Computed values

NbVRh2Pt2Zn2 (C222) by AM05 (remark: doubtful: it includes the strain energy of another functional's geometry) => formation energy referenced to the I-4m2 phases of NbRhPtZn and VRhPtZn 6.434 meV per atom